Simulation summary

| crystal | symmetry | theory | remark | result |
|---|---|---|---|---|
| hexagonal LaZnGa | P6$_3$/mmc | AM05 | - | volume of the unit cell (6 atoms) 135.0 Å³; volume per atom 22.50 Å³ |
| GaAlAs2 | R-3m | PBE+D3(BJ) | - | unit-cell volume (hexagonal axes) 223.0 Å³; number of atoms in the cell 12; volume per atom 18.58 Å³ |
| rhombohedral Co$_3$Cu$_2$AgSb$_6$ | R$\bar{3}$ | PET-OMat-S (machine-learned potential) | - | cell volume (hexagonal axes) 685.2 Å³; number of formula units Z 3 |
| tetragonal TiMo$_5$Pt$_2$ | P$\bar{4}$m2 | r²SCAN | - | unit cell volume (Z = 1) 124.2 Å³; volume per atom 15.53 Å³ |
| orthorhombic ordered Ta$_{0.5}$Nb$_{0.5}$Au$_4$ | Cmmm | SevenNet-0 (machine-learned potential) | doubtful: it relaxed to a cell whose proportions differ from the given one's by over 8% | conventional cell volume (20 atoms) 364.0 Å³; volume per atom 18.20 Å³ |
| monoclinic Ta$_3$VMoC$_5$ | Cm | HSE06 | - | cell volume 209.6 Å³; number of atoms in the cell 20 |
| triclinic LiNbSi$_2$O$_7$·3H$_2$O | P1 | r²SCAN | - | volume of the unit cell 386.8 Å³; number of atoms in the cell 40; volume per atom 9.670 Å³ |
| rhombohedral Al$_2$Nb$_2$Re$_2$O$_{15}$ | R$\bar{3}$m | r²SCAN | - | unit cell volume (hexagonal axes, Z = 3) 1096 Å³; volume per atom 17.39 Å³ |
| trigonal SrCa$_2$As$_2$ | P$\bar{3}$m1 | r²SCAN | - | unit cell volume 153.0 Å³; number of atoms in the cell 5 |
| rhombohedral CsPS$_2$ | R$\bar{3}$m | MACE-MPA-0 (machine-learned potential) | - | unit-cell volume (hexagonal axes) 301.1 Å³; number of formula units Z 3; volume per atom 25.09 Å³ |
| monoclinic Sn$_2$GeTe$_2$Se$_2$ | C2/m | HSE06 | - | volume of the unit cell 391.9 Å³; number of atoms in the cell 14 |
| SnO | P213 | vdW-DF3-opt2 | - | volume of the unit cell 146.0 Å³; number of formula units Z 4; volume per atom 18.25 Å³ |